DFT results

Cs₂ZnVS₄ (Fddd) by r2SCAN+rVV10 → electron DOS effective mass 8.9 m_e, effective conduction band density of states (300 K) 6.6e+20 per cm³, energy difference from the first conduction band to the next with the same spin 0.01 eV, hole mass 19 m_e, hole density-of-states effective mass 9.5 m_e, effective density of states for holes at T = 300 K 7.4e+20 per cm³
CsPbMoF₆ (Imma) by r2SCAN+U → electron DOS effective mass 0.61 m_e, effective conduction band density of states (300 K) 1.2e+19 per cm³, energy difference from the first conduction band to the next with the same spin 0.80 eV, absolute energy difference between the majority- and minority-spin conduction band edges 0.09 eV, hole mass 5.8 m_e, hole density-of-states effective mass 2.4 m_e
Li2CaPaF8 (I-4) by r2SCAN → electron DOS effective mass 30 m_e, effective conduction band density of states (300 K) 4.2e+21 per cm³, energy difference from the first conduction band to the next with the same spin 0.09 eV, absolute energy difference between the majority- and minority-spin conduction band edges 0.64 eV, hole density-of-states effective mass 37 m_e, effective density of states for holes at T = 300 K 5.5e+21 per cm³
C₆H₉KO₈ (P2₁) by r2SCAN+rVV10 → electron DOS effective mass 2.2 m_e, effective conduction band density of states (300 K) 8.3e+19 per cm³, energy offset of the second conduction band from the first 0.35 eV, hole mass 9.3 m_e, hole density-of-states effective mass 10 m_e, effective density of states for holes at T = 300 K 8.2e+20 per cm³
α-LiFeO2-type lithium indate by r2SCAN → electron DOS effective mass 0.31 m_e, effective conduction band density of states (300 K) 4.3e+18 per cm³, energy offset of the second conduction band from the first 3.36 eV, hole mass 1.3 m_e, hole density-of-states effective mass 5.5 m_e, effective density of states for holes at T = 300 K 3.2e+20 per cm³
Ce(SO4)2·4H2O (Fddd) by r2SCAN+rVV10 → electron DOS effective mass 38 m_e, effective conduction band density of states (300 K) 6e+21 per cm³, energy offset of the second conduction band from the first 0.00 eV, hole mass 11 m_e, in-plane hole mass 16 m_e, hole density-of-states effective mass 16 m_e
Ca₂BiMnO₆ (C2/m) by r2SCAN+U → electron DOS effective mass 1.0 m_e, effective conduction band density of states (300 K) 2.7e+19 per cm³, energy difference from the first conduction band to the next with the same spin 0.98 eV, hole mass 2.5 m_e, hole density-of-states effective mass 3.5 m_e, effective density of states for holes at T = 300 K 1.6e+20 per cm³
AgTa₃O₈ (Ibam) by r2SCAN → electron DOS effective mass 1.6 m_e, effective conduction band density of states (300 K) 5e+19 per cm³, energy offset of the second conduction band from the first 0.76 eV, hole mass 3.8 m_e, hole density-of-states effective mass 4.8 m_e, effective density of states for holes at T = 300 K 2.7e+20 per cm³